Calculated properties

r2SCAN run on Co2Si3 (cobalt silicide) [P-3m1, No. 164] finished: principal plasma energy ratio ħω_p,mid/ħω_p,max = 1, solar absorptance of a flat surface = 54 %, T_vis (daylight, 10 nm thick film) = 27 %, plasmonic FOM (−Re ε/Im ε) at 633 nm = 0.00, optical reflectivity at a wavelength of 633 nm = 44 %, 633 nm reflectivity contrast between light polarizations = 3 points
r2SCAN run on Cs2Au2Cd [Immm] finished: principal plasma energy ratio ħω_p,mid/ħω_p,max = 0.98, solar absorptance of a flat surface = 52 %, plasmonic FOM (−Re ε/Im ε) at 1550 nm = 1.47, optical reflectivity at a wavelength of 1550 nm = 71 %, 1550 nm reflectivity contrast between light polarizations = 42 points